Formula; Space group; Functional; g(E_F) [per eV per atom]
Ba2MgPd3As4; P-4m2; DFT (r2SCAN); 0.33
Zr4AuGaC2; P-6m2; DFT (r2SCAN); 0.63
CaPtZn2; Pnma; DFT (r2SCAN); 0.44
Ni2SbTe2; P63/mmc; r2SCAN+rVV10; 0.43
tetragonal SnAu2Y5; No. 140; DFT (r2SCAN); 0.99
tetragonal Rh2CeB2C; No. 139; DFT (r2SCAN); 0.33
YSc2GaO; P4/mmm; DFT (r2SCAN); 0.67
tetragonal Rh4NiCr3; No. 139; DFT (r2SCAN); 1.09